DFT results

Within LDA, rhombohedral BiSb₂Te₄ (space group #166) is found to have an average volume per atom of 31.3 A^3/atom.